DFT results

BaMnP2S8 (P-3) was studied in r²SCAN + spin-orbit coupling, where its magnetic anisotropy constant equals 0.048 MJ/m³, its magnetic anisotropy energy equals 0.078 meV per magnetic atom and its spin magnetisation equals 0.13 T. Al2S3 (R-3c) was studied in DFT-r2SCAN, where its shear modulus equals 59.7 GPa, its Young's modulus equals 151 GPa, its Poisson ratio equals 0.26, its density equals 2.89 g/cm³, its hydrostatic bulk modulus equals 106 GPa and its universal anisotropy index equals 0.06. In the lab, it shows a density of 2.36 g/cm³ (γ). Within r²SCAN with HSE06 band edges, H on the O site (H_O) in monoclinic HfO2 (Wyckoff position 4e at (0.43, 0.17, 0.66)) is found to have a transition level above valence band (+1/0) of 5.03 eV and a transition level below conduction band (+1/0) of 0.66 eV. BMo3 (Cmcm) was studied in DFT-r2SCAN, where its reflectance (450 nm) equals 56 %, its reflectance (550 nm) equals 58 %, its reflectance (633 nm) equals 60 % and its reflectance (650 nm) equals 60 %. Within r²SCAN+rVV10, copper niobium sulfide (100) grown on barium magnesium tungstate (100) is found to have a shortest distance across of 1.79 Å. Within DFT-r2SCAN, BaCoGe (C2/m) is found to have a mean Bader basin volume (Ba) of 29.2 Å³, a mean Bader basin volume (Co) of 18.0 Å³ and a mean Bader basin volume (Ge) of 30.6 Å³. Br6Pb2Pd (P2_1/c) was studied in r²SCAN and r²SCAN+rVV10, where its electronic permittivity equals 6.29, its ionic permittivity equals 20.2, its refractive index equals 2.51, its birefringence equals 0.126, its reflectance below the gap equals 0.185 and its electronic polarisability equals 39.8 Å³ per formula unit. MgPt2In3 (Pmc21) was studied in DFT-r2SCAN, where its colour CIELAB (L*) equals 82, its colour CIELAB (a*) equals 0.00, its colour CIELAB (b*) equals -1 and its colour CIELAB (C*) equals 1. Within r²SCAN+rVV10, C2H7O8P2Yb (P-1) is found to have a gap slope with pressure of 13.3 meV/GPa, a calculated gap slope with log volume of -0.39 eV, a calculated least direct gap slope with log volume of -0.40 eV, a log moment slope with log volume of 0.01 and a hydrostatic bulk modulus of 29.0 GPa. Within DFT-r2SCAN, a neutral vacant Co site (Va_Co) in Co9Si2Y (I4_1/amd) (32i, frac. coords. 0.12 0.04 0.19, μ_Co at the Co-rich limit) is found to have a unrelaxed formation energy of 1.55 eV and a change of net moment of -0.5 μB. PdSnTe4 (P2/m) was studied in r²SCAN+rVV10 (remark: metallic, and in good metals electrons carry most of the heat), where its bulk over shear modulus equals 2.58, its longitudinal sound speed equals 3.36 km/s, its transverse sound speed equals 1.70 km/s, its mean sound speed equals 1.91 km/s, its Debye temperature equals 188 K and its minimum lattice thermal conductivity equals 0.41 W/(m K). tetragonal Ni12P5 was studied in DFT-r2SCAN, where its absorption of a small sphere in water (400 to 700 nm) equals 19 μm²/μm³ and its absorption of a small sphere in water (700 to 1350 nm) equals 5.3 μm²/μm³. H3Na2Rb (Immm) was studied in r²SCAN shifted to the HSE06 gap, where its refractive index at long wavelengths equals 1.63, its electronic permittivity equals 2.66, its refractive index at 589 nm equals 1.68, its birefringence at long wavelengths equals 0.018, its birefringence at 589 nm equals 0.024 and its Abbe number equals 18. SSeTe4Zn6 (I222) (ε_biax = -1.6% in the (010) plane) was studied in PET-OMat-S+D3(BJ) (machine-learned potential), where its energy relative to the unstrained cell equals 4.041 meV/atom and its mean in-plane stress, positive in tension equals -1.816 GPa. Within vdW-DF, O4Rb3V (P-43m) is found to have a bulk modulus of 34 GPa. Within DFT-r2SCAN, B2CaNRh2 (I4/mmm) is found to have a resistivity times mean free path along worst axis of 34.8 ×10⁻¹⁶ Ω m². Within r²SCAN + spin-orbit coupling, free holes in Mo2S4Se2W (P3m1) (remark: The undoped crystal's own electrons and holes change the coefficient by 10 μV/K or more up to 10¹⁹ per cm³ at 900 K, and the second set's often at heavier doping and lower temperature too. Those values hang on the gap, and on giving electrons and holes the same relaxation time. r2SCAN usually makes a gap too narrow. HSE06 gives these bands a gap of 1.08 eV) is found to have a Seebeck coefficient at 900 K (doping 1e+18 per cm³) of 118 μV/K, a Seebeck coefficient at 900 K (doping 1e+19 per cm³) of 451 μV/K, a Seebeck coefficient at 900 K (doping 1e+20 per cm³) of 282 μV/K and a Seebeck coefficient at 900 K (doping 1e+21 per cm³) of 120 μV/K. Within DFT-r2SCAN, AlCoCr4S8 (F-43m) is found to have an electron density of states mass of 6.5 m_e, an effective density of conduction states at 300 K of 4.2e+20 per cm³, a distance to the next conduction band of its spin of 0.00 eV, a hole mass of 5.3 m_e, a hole density of states mass of 6.4 m_e and an effective density of valence states at 300 K of 4.1e+20 per cm³. Ag2Au2CuZn (Pmc2_1) was studied in DFT-r2SCAN, where its resistivity times mean free path along worst axis equals 14.6 ×10⁻¹⁶ Ω m². Hf2Pt2S3Se5 (P3m1) was studied in r²SCAN0, where its calculated widest gap near the Fermi level equals 1.580 eV and its calculated gap between filled and empty levels equals 1.580 eV. Within DFT-HSE06, Cl6CoMnNa (C2/c) is found to have a calculated least direct gap of 1.85 eV. Ag2CaS2 (P-3m1) was studied in DFT-r2SCAN, where its calculated band gap equals 1.28 eV. Within DFT-r2SCAN, FePd2Au (P4/mmm) is found to have a bulk modulus of 170 GPa. BaIn (Cmcm) was studied in HSE06 + spin-orbit coupling, where its undoped conductivity over relaxation time (c, 300 K) equals 110 ×10¹⁸ per Ω m s, its undoped conductivity over relaxation time (c, 600 K) equals 110 ×10¹⁸ per Ω m s and its undoped conductivity over relaxation time (c, 900 K) equals 110 ×10¹⁸ per Ω m s.